Computed values

triclinic AgOTe (P1, no. 1), -3% (001) biaxial strain, out-of-plane dimension fixed
functional: r2SCAN meta-GGA
lowest ω_opt(Γ) (< 0 if imaginary): 39.45 cm-1
average ε_∞: 9.197
directionally averaged long-wavelength refractive index: 3.033

SnGe3Si6 (I-4m2), -2% uniaxial strain along [110]
functional: GFN1-xTB (tight binding)
lowest ω_opt(Γ) (< 0 if imaginary): 39.80 cm-1

orthorhombic GeSi₄Sn₃ (Pmm2, no. 25), +0.8% isotropic strain within the (010) plane
functional: GFN1-xTB (tight binding)
lowest ω_opt(Γ) (< 0 if imaginary): 46.04 cm-1

Ba2V3O9 (P21)
functional: DFT (PBEsol)
lowest ω_opt(Γ) (< 0 if imaginary): 49.86 cm-1

tetragonal CrNNb (P4/nmm, no. 129), +1% strain applied along the [001] axis
functional: MACE-MPA-0 (machine-learned potential)
lowest ω_opt(Γ) (< 0 if imaginary): 118.7 cm-1

tetragonal AsLi₃O₄ (I4̄2m, no. 121)
functional: r2SCAN meta-GGA
lowest ω_opt(Γ) (< 0 if imaginary): 255.1 cm-1
average ε_∞: 2.680
directionally averaged long-wavelength refractive index: 1.637
optical anisotropy Δn (n_e − n_o): 0.009

cubic CuHf₂Ru (Fm3̄m, no. 225), +0.8% strain applied along the [110] axis
functional: r2SCAN meta-GGA
lowest ω_opt(Γ) (< 0 if imaginary): 113.8 cm-1

tetragonal Co₄Fe (I4/m, no. 87)
functional: SevenNet-0 (machine-learned potential)
lowest ω_opt(Γ) (< 0 if imaginary): 135.7 cm-1

CuHg2GaSe4 (I-4), +0.75% shear strain between [110] and [001]
functional: SevenNet-0 (machine-learned potential)
lowest ω_opt(Γ) (< 0 if imaginary): 29.23 cm-1

rhombohedral AgNi₄ (R3̄m, no. 166), using the Pd₄Ag cell parameters
functional: r2SCAN meta-GGA
remark: doubtful: the run may have ended in a false, metastable or unconverged electronic or spin state
lowest ω_opt(Γ) (< 0 if imaginary): -129.1 cm-1

monoclinic AgAl₆CuNi₄ (C2/m, no. 12), using the Ti₄CuAgAl₆ cell parameters
functional: DFT (PBEsol)
lowest ω_opt(Γ) (< 0 if imaginary): -68.11 cm-1

tetragonal CoKO₂ (P4/nmm, no. 129)
functional: HISS
remark: not the ground state
lowest ω_opt(Γ) (< 0 if imaginary): 108.0 cm-1

tetragonal CdMgSe₂ (P4̄m2, no. 115)
functional: HSE06 hybrid DFT
lowest ω_opt(Γ) (< 0 if imaginary): 43.06 cm-1

triclinic Cd₂S₃SeZn₂ (P1, no. 1)
functional: r2SCAN meta-GGA
lowest ω_opt(Γ) (< 0 if imaginary): 47.76 cm-1
average ε_∞: 6.197
directionally averaged long-wavelength refractive index: 2.489

tetragonal Cl₄Cs₂Sr (I4/mmm, no. 139)
functional: PBEsol+D3
lowest ω_opt(Γ) (< 0 if imaginary): 35.70 cm-1

CuAl2-type NiTa₂, +1.5% isotropic strain within the (001) plane
functional: HSE06 hybrid DFT
lowest ω_opt(Γ) (< 0 if imaginary): 56.12 cm-1

monoclinic CGe₄Si₃ (Pm, no. 6)
functional: DFT (PBEsol)
lowest ω_opt(Γ) (< 0 if imaginary): 50.33 cm-1

La2TeS (P63/mmc)
functional: HSE06 hybrid DFT
lowest ω_opt(Γ) (< 0 if imaginary): 61.94 cm-1

rhombohedral Cu₂Ni₃ (R3̄m, no. 166), 8 GPa
functional: DFT (PBEsol)
lowest ω_opt(Γ) (< 0 if imaginary): 85.21 cm-1

GaBr2I (P-1), at 8 GPa
functional: rVV10
lowest ω_opt(Γ) (< 0 if imaginary): 40.82 cm-1

F (Cmce), at 3 GPa
functional: rVV10
lowest ω_opt(Γ) (< 0 if imaginary): 57.84 cm-1

hexagonal BiCuSn (P6₃mc, no. 186), 1 GPa
functional: DFT (PBEsol)
lowest ω_opt(Γ) (< 0 if imaginary): 38.21 cm-1

h-BN (P63/mmc), +0.75% uniaxial strain along [1-100]
functional: rVV10
lowest ω_opt(Γ) (< 0 if imaginary): 46.48 cm-1
κ_l,avg (300 K): 260.9 W/mK
κ_lat ⊥ c at 300 K: 387.7 W/mK
phonon thermal conductivity along the c-axis at 300 K: 7.163 W/mK
direction-averaged lattice contribution to the thermal conductivity at 300 K with every element isotopically pure: 311.2 W/mK
measured: unstrained BN (h-BN, P63/mmc): thermal conductivity 602 W/(m K) (in the basal plane, 298 K, trilayer, uncertainty 247); unstrained BN (hexagonal, P63/mmc): thermal conductivity 60 W/(m K) (ceramic), thermal conductivity 1.7 W/(m K) (polycrystal, along c, 298 K, pyrolytic BN, textured)

orthorhombic Al₂PSb (Pmc2₁, no. 26)
functional: DFT (PBEsol)
lowest ω_opt(Γ) (< 0 if imaginary): 49.87 cm-1
κ_l,avg (300 K): 24.15 W/mK
direction-averaged lattice contribution to the thermal conductivity at 300 K with every element isotopically pure: 24.46 W/mK

rhombohedral Ge₄S₇Te (R3m, no. 160)
functional: PET-MAD-S 1.6 (machine-learned potential)
lowest ω_opt(Γ) (< 0 if imaginary): 72.96 cm-1

orthorhombic Ag₂HgS₂Se₂Sn (Fmm2, no. 42), -2.4% isotropic strain within the (001) plane
functional: DFT (PBEsol)
lowest ω_opt(Γ) (< 0 if imaginary): 18.74 cm-1

CsSrBi (P4/nmm)
functional: DFT-LDA
lowest ω_opt(Γ) (< 0 if imaginary): 32.94 cm-1

monoclinic Cu₂NiSn₄ (C2/m, no. 12), +2% strain applied along the [001] axis
functional: r2SCAN meta-GGA
lowest ω_opt(Γ) (< 0 if imaginary): 72.81 cm-1

monoclinic Se₂Te (C2, no. 5), -1% strain applied along the [010] axis
functional: PET-OMat-S+D3(BJ) (machine-learned potential)
remark: doubtful: it relaxed to a cell whose proportions differ from the given one's by over 8%
lowest ω_opt(Γ) (< 0 if imaginary): 76.96 cm-1

tetragonal Au₅Ni (P4/mmm, no. 123)
functional: EAM (force field)
lowest ω_opt(Γ) (< 0 if imaginary): 43.65 cm-1

tetragonal Ca₂InNPd (P4/mmm, no. 123)
functional: HSE06 hybrid DFT
lowest ω_opt(Γ) (< 0 if imaginary): -73.27 cm-1

tetragonal GaNbO₄ (I4̄m2, no. 119)
functional: r2SCAN meta-GGA
lowest ω_opt(Γ) (< 0 if imaginary): 124.9 cm-1
κ_l,avg (300 K): 7.671 W/mK
κ_lat ⊥ c at 300 K: 9.867 W/mK
phonon thermal conductivity along the c-axis at 300 K: 3.279 W/mK
direction-averaged lattice contribution to the thermal conductivity at 300 K with every element isotopically pure: 7.682 W/mK